orthorhombic TiWB (Cmcm), gap: HSE06 by an index that was given by hand (remark: with an index that was given by hand) -> best focus (BF) difference between two pitches on the photomask 11.5 nm, layer thickness d (OD = 3, λ = 193 nm) 41 nm, contrast for dense lines and spaces on the mask 91.1 %, index of refraction of the film at 193 nm 1.26, optical constant k of the film at 193 nm 2.69